DFT results

| compound | space group | functional | remark | result |
|---|---|---|---|---|
| SrZr$_2$NbN$_5$ | #12 | DFT (r2SCAN) | - | cell volume V 472.7 Å³; number of formula units Z 4 |
| NbSSe | P-6m2 | PBE+D3(BJ) | - | cell volume V 119.3 Å³; number of atoms in the cell 6 |
| Co$_2$FeGe | #221 | PET-OMat-S (machine-learned potential) | - | cell volume V 190.4 Å³; number of atoms in the cell 16; volume per atom 11.90 Å³ |
| SrBiCuS$_2$Se | #63 | DFT (r2SCAN) | - | cell volume V 577.4 Å³; number of formula units Z 4; volume per atom 24.06 Å³ |
| Mn$_4$SiO$_4$(TeO$_3$)Cl$_2$ | #11 | r²SCAN+U+rVV10 | - | cell volume V (30 atoms) 439.2 Å³; volume per atom 14.64 Å³ |
| Sr$_2$PdCoSi$_2$ | #115 | DFT (PBEsol) | - | cell volume V (6 atoms) 137.6 Å³; volume per atom 22.93 Å³ |
| Li$_5$BaYCdBi$_2$Sb$_2$ | #156 | r²SCANh | - | cell volume V (12 atoms) 301.2 Å³; volume per atom 25.10 Å³ |
| Zn2GeAs2I2 | P-4m2 | r²SCAN+rVV10 | - | cell volume V (7 atoms) 194.9 Å³ |
| YAlS$_3$ | #167 | DFT (PBEsol) | - | cell volume V (hexagonal axes, 30 atoms) 569.6 Å³ |
| Co3Ni3P4 | Pmm2 | DFT (PBE) | - | cell volume V (10 atoms) 118.2 Å³; volume per atom 11.82 Å³ |
| Ti$_2$Co$_3$Al$_2$ | #160 | SevenNet-l3i5 (machine-learned potential) | - | cell volume V (hexagonal axes, 21 atoms) 278.4 Å³; volume per atom 13.26 Å³ |
| Ag$_2$AuCl$_3$ | #164 | DFT (PBEsol) | - | cell volume V 121.2 Å³; number of formula units Z 1; volume per atom 20.21 Å³ |
| CSi$_2$ | #44 | non-SCC DFTB (tight binding) | doubtful: it relaxed to a cell whose proportions differ from the given one's by over 8% | cell volume V 174.9 Å³; number of atoms in the cell 12 |
| TaVCN | #160 | DFT (PBE) | - | cell volume V (hexagonal axes, 12 atoms) 120.2 Å³ |
| chalcopyrite AgGaSe$_2$ | #122 | DFT (PBEsol) | - | cell volume V (16 atoms) 388.8 Å³; volume per atom 24.30 Å³ |
| Hf$_5$CuSn$_3$ | #193 | DFT (r2SCAN) | - | cell volume V (Z = 2) 366.6 Å³ |
| ScIrCoIn | #216 | PET-OMat-S (machine-learned potential) | - | cell volume V 258.0 Å³; number of formula units Z 4; volume per atom 16.13 Å³ |
| CdZn | #187 | DFT (PBE) | - | cell volume V 38.58 Å³; number of formula units Z 1 |
| K$_4$CuF$_6$ | #2 | DFT (r2SCAN) | - | cell volume V (Z = 1) 190.9 Å³ |
| LuTaO$_4$ | #13 | MACE-MPA-0 (machine-learned potential) | - | cell volume V (12 atoms) 151.5 Å³; volume per atom 12.63 Å³ |
| Ta3W3Al2 | R32 | DFT (r2SCAN) | - | cell volume V (hexagonal axes, 24 atoms) 392.2 Å³ |
| ZrSn$_2$S$_2$Se$_4$ | #156 | DFT-LDA | - | cell volume V (Z = 1) 211.1 Å³; volume per atom 23.45 Å³ |
| Cd$_2$STe | #166 | DFT (PBEsol) | - | cell volume V (hexagonal axes, 12 atoms) 280.2 Å³ |
| CdAu$_2$GeS$_2$Se$_2$ | #5 | DFT (PBEsol) | - | cell volume V 384.2 Å³; number of atoms in the cell 16 |